{"compound": "BaSr2MgSi2O8", "space_group": "P-3m1", "system": "N on O's site, site 6i at 0.18 0.82 0.68", "method": "r²SCAN with HSE06 band edges", "N_unpaired (q = +1)": 2, "N_unpaired (q = 0)": 1, "N_unpaired (q = -1)": 0.00}